DFT-r2SCAN gives Mg1 Mo1 O1 in #46 a cell volume V (Z = 16) of 654.7 Å³.
DFT-PBEsol predicts that antiferroelectric potassium cyanide has a conventional cell volume of 133.1 Å³ and a number of atoms in the cell of 6.
r2SCAN+rVV10 gives C₇H₅N₃O in #14 a unit cell volume of 633.6 Å³, a number of atoms in the cell of 64 and a volume per atom of 9.900 Å³.
r2SCAN+D4 gives Mg3 S2 Se1 Te1 Zn1 in #25 a cell volume V of 198.5 Å³ and a number of atoms in the cell of 8.
DFT-r2SCAN gives Pt3 Sb2 Sr1 in #12 a conventional cell volume (Z = 6) of 778.3 Å³.
r2SCAN+rVV10 predicts that BaBiO2Br in Pnma has a unit-cell volume of 451.0 Å³ and a number of formula units Z of 4.
AM05 predicts that TiNb2CoCu6 in P4mm has a unit-cell volume (10 atoms) of 129.1 Å³.
PBE0 gives O3 V1 Y1 in #62 a unit-cell volume of 223.8 Å³ and a number of atoms in the cell of 20.
DFT-r2SCAN gives W3Mo2Ni in Amm2 a volume of the conventional unit cell (Z = 2) of 180.2 Å³.
DFT-r2SCAN gives S1 Sc2 in #166 a volume of the unit cell (hexagonal axes, 9 atoms) of 185.3 Å³.
rMS-RPBEl predicts that HfMoZn4 in F-43m has a conventional cell volume of 354.3 Å³, a number of formula units Z of 4 and a volume per atom of 14.76 Å³.
DFT-r2SCAN predicts that La2 Pd1 Zn1 in #38 has a unit cell volume (Z = 2) of 213.3 Å³ and a volume per atom of 26.66 Å³.
PBE+D3(BJ) predicts that Bi2Sb2S3Se3 in Cm has a cell volume of 518.2 Å³, a number of formula units Z of 2 and a volume per atom of 25.91 Å³.
vdW-DF-cx predicts that Hg1 Pb1 S2 in #38 has a volume of the unit cell of 192.1 Å³, a number of formula units Z of 2 and a volume per atom of 24.01 Å³.
DFT-PBEsol predicts that Cd1 Pb3 Se2 Te2 in #160 has a unit cell volume (hexagonal axes, Z = 3) of 699.8 Å³.
MACE-MPA-0 (machine-learned potential) predicts that Lu1 O6 Pd1 Y1 Zn1 in #146 has a volume of the conventional unit cell (hexagonal axes, Z = 3) of 369.9 Å³.
r2SCAN+D3(BJ)-ATM predicts that Ba1 Br1 I1 O4 in #41 has a cell volume V of 557.4 Å³ and a number of atoms in the cell of 28.
DFT-r2SCAN gives Ag2 Se1 Te2 Ti1 in #36 a unit cell volume (24 atoms) of 704.5 Å³.
MACE-MPA-0 (machine-learned potential) predicts that Ba2 Cd2 Sr1 in #164 has a cell volume of 217.1 Å³ and a number of atoms in the cell of 5.
DFT-PBEsol gives Ge2 Ni4 Pd3 Pt1 Si2 in #107 a cell volume V (Z = 2) of 309.1 Å³.
r2SCAN+rVV10 predicts that Bi2 O14 Pb1 Se2 Te1 in #163 has a unit-cell volume of 622.4 Å³ and a number of atoms in the cell of 40.
PET-OMat-S (machine-learned potential) gives ruthenium monophosphide in #12 a cell volume V (8 atoms) of 110.9 Å³.
RPBE gives PZT 50/50 in #99 a cell volume V (10 atoms) of 150.2 Å³.
PET-OMat-S (machine-learned potential) predicts that Cu1 In2 O4 in #139 has a unit cell volume of 167.1 Å³ and a number of formula units Z of 2.
r2SCAN+D3(BJ) gives SnPt3S4Se4 in Cm a volume of the unit cell of 522.1 Å³ and a number of atoms in the cell of 24.
HISS gives Ca2 Cu1 Ni1 Si4 in #44 a volume of the conventional unit cell (Z = 4) of 569.8 Å³.
DFT-PBEsol gives Mg1 Mn2 O6 Si1 in #146 (remark: not the ground state) a cell volume (hexagonal axes, Z = 3) of 284.2 Å³.
MACE-MPA-0+D3(BJ) (machine-learned potential) predicts that Cd1 Rb1 Sb1 in #194 has a volume of the conventional unit cell (6 atoms) of 215.2 Å³ and a volume per atom of 35.86 Å³.
r2SCAN+SOC gives Ir1 Ti1 in #65 a volume of the unit cell (Z = 4) of 118.7 Å³.
r2SCAN+rVV10 gives Ag2 Cl7 Cu2 in #12 a unit cell volume (22 atoms) of 529.8 Å³.
PBE+D3(BJ) gives alpha-alumina a unit cell volume (hexagonal axes, Z = 6) of 257.4 Å³.
PET-OMat-S (machine-learned potential) predicts that Cd1 Hg3 Se1 Te4 Zn1 in #8 has a unit-cell volume of 678.9 Å³ and a number of atoms in the cell of 20.